{"formula": "hexagonal PrCuIn", "sg": "P6̄2m", "xc": "DFT (r2SCAN)", "superconducting temperature at other mu star without 4f moments (0.10) [K]": 0.64, "superconducting temperature at other mu star without 4f moments (0.16) [K]": 0.11}